Computed values

monoclinic RaC2O4·H2O (space group C2/m)
functional: r²SCAN with spin–orbit coupling
spin-orbit-induced spin splitting in the valence band: 0.00 meV
valence-band spin-splitting strength αv: 0.00 eV Å
magnitude of the conduction-band spin splitting: 0.00 meV
conduction-band spin-splitting coefficient α: 0.00 eV Å

alpha-ZrP (Zr(HPO4)2·H2O)
functional: r²SCAN with spin–orbit coupling
spin-orbit-induced spin splitting in the valence band: 0.00 meV
valence-band spin-splitting strength αv: 0.00 eV Å
magnitude of the conduction-band spin splitting: 0.00 meV
conduction-band spin-splitting coefficient α: 0.00 eV Å

cubic LaNaFr2Br6 (space group Fm-3m)
functional: r²SCAN with spin–orbit coupling
spin-orbit-induced spin splitting in the valence band: 0.00 meV
valence-band spin-splitting strength αv: 0.00 eV Å
magnitude of the conduction-band spin splitting: 0.00 meV
conduction-band spin-splitting coefficient α: 0.00 eV Å

rhombohedral SnCu4P10 (space group R3m)
functional: r²SCAN with spin–orbit coupling
spin-orbit-induced spin splitting in the valence band: 0.00 meV
magnitude of the conduction-band spin splitting: 0.00 meV
conduction-band spin-splitting coefficient α: 0.11 eV Å